- triclinic FeTe6O13 in P-1: r²SCAN+U total spin moment 0.00 μB/formula unit
- zinc-blende manganese mononitride in F-43m: PBEsol total magnetic moment 0.00 μB/formula unit
- orthorhombic ZnAl2SiN4 in Pmc21: r2SCAN magnetic moment 0.00 μB/formula unit
- tetragonal K2PdH5 in I4/mmm: r²SCAN+rVV10 net magnetic moment 0.00 μB per formula unit
- orthorhombic V2CoH6 in Immm: r2SCAN net moment 0.00 μB/formula unit
- monoclinic PdHfTi2S6 in Cm: r2SCAN net magnetic moment 0.00 μB/formula unit
- rhombohedral Rb2MgMnCl6 in R-3m: r²SCAN+U+rVV10 magnetic moment per formula unit 0.00 μB
- MnNi4 in I4/m: LDA total magnetic moment per formula unit 4.96 μB